Within r2SCAN meta-GGA, BaCo2Ge2O7 (C2/c) (remark: the magnetic order is undecided) is found to have a magnetic moment of 0.00 μB per formula unit.